{"compound": "Ba2Zn3", "space_group": "R-3m", "method": "DFT-r2SCAN", "unit-cell volume (hexagonal axes) [Å³]": 500.6, "number of formula units Z": 3}
{"compound": "Cd8SSe2Te5", "space_group": "Pmm2", "method": "PET-OMAD-S+D3(BJ) (machine-learned potential)", "unit-cell volume [Å³]": 483.9, "number of atoms in the cell": 16}
{"compound": "Ni15Cu4Ge", "space_group": "P4/mmm", "method": "DFT-r2SCAN", "unit-cell volume [Å³]": 215.4, "number of formula units Z": 1, "volume per atom [Å³]": 10.77}
{"compound": "BaAu2Bi2", "space_group": "P2_1/m", "method": "r2SCAN+rVV10", "unit-cell volume [Å³]": 283.3, "number of atoms in the cell": 10}
{"compound": "L12 Pt3Ga", "method": "PET-OMat-S (machine-learned potential)", "unit-cell volume (4 atoms) [Å³]": 61.16}
{"compound": "V4CuZn", "space_group": "P4/mmm", "method": "DFT-PBEsol", "unit-cell volume (Z = 1) [Å³]": 76.43}
{"compound": "Ba2LaBiO6", "space_group": "R-3", "method": "DFT-r2SCAN", "unit-cell volume (hexagonal axes) [Å³]": 511.7, "number of formula units Z": 3}
{"compound": "In3IrAu2", "space_group": "P4/mmm", "method": "MACE-MPA-0 (machine-learned potential)", "remark": "doubtful: it relaxed to a cell whose proportions differ from the given one's by over 8%", "unit-cell volume [Å³]": 117.0, "number of formula units Z": 1, "volume per atom [Å³]": 19.51}
{"compound": "Ta2Nb3WC6", "space_group": "C2/m", "method": "DFT-PBEsol", "unit-cell volume [Å³]": 260.0, "number of formula units Z": 2}
{"compound": "SrZn2Sn2", "space_group": "P4/nmm", "method": "DFT-r2SCAN", "unit-cell volume (10 atoms) [Å³]": 243.6}
{"compound": "TlMnBr3", "space_group": "Pnma", "method": "HSEsol", "unit-cell volume [Å³]": 565.2, "number of atoms in the cell": 20}
{"compound": "TiIr", "space_group": "Cmmm", "method": "DFT-r2SCAN", "unit-cell volume (8 atoms) [Å³]": 118.7}
{"compound": "Sc4CoIn", "space_group": "Immm", "method": "DFT-r2SCAN", "unit-cell volume [Å³]": 511.0, "number of atoms in the cell": 24}
{"compound": "GdPd3As2", "space_group": "C2/m", "method": "DFT-r2SCAN", "unit-cell volume [Å³]": 644.0, "number of atoms in the cell": 36}
{"compound": "TiNiAl6", "space_group": "C2", "method": "DFT-r2SCAN", "unit-cell volume (48 atoms) [Å³]": 708.2}
{"compound": "Ca36N11HTe18", "space_group": "C2", "method": "HSEsol", "unit-cell volume (132 atoms) [Å³]": 3212}
{"compound": "AgZn2AlSe4", "space_group": "Fmm2", "method": "optPBE-vdW", "unit-cell volume (Z = 4) [Å³]": 792.0}
{"compound": "GaBP2", "space_group": "P-4m2", "method": "DFT (LDA)", "unit-cell volume (Z = 1) [Å³]": 61.47}
{"compound": "CdZn2Sb2", "space_group": "P-3m1", "method": "DFT-r2SCAN", "unit-cell volume (5 atoms) [Å³]": 120.6}
{"compound": "Ti3Au3Zn3AlGa2", "space_group": "P-1", "method": "DFT (LDA)", "unit-cell volume [Å³]": 178.2, "number of atoms in the cell": 12}
{"compound": "MgTaRh2", "space_group": "P4/mmm", "method": "DFT-r2SCAN", "unit-cell volume (4 atoms) [Å³]": 62.48, "volume per atom [Å³]": 15.62}
{"compound": "SrZn2Al2", "space_group": "P4/mmm", "method": "DFT (LDA)", "unit-cell volume [Å³]": 95.78, "number of formula units Z": 1}
{"compound": "SiBi4Te7", "space_group": "P-3m1", "method": "GFN1-xTB (tight binding)", "unit-cell volume (Z = 1) [Å³]": 342.3, "volume per atom [Å³]": 28.52}
{"compound": "TlCdO2Cl", "space_group": "P2_1/m", "method": "DFT-HSE06", "unit-cell volume [Å³]": 208.1, "number of formula units Z": 2}